DFT results

We ran PET-OMAD-S (machine-learned potential) on Ba2GaVO6 (Fm-3m) and found that its lowest optical-branch frequency at the BZ center (negative for an imaginary mode) is 131.1 cm-1.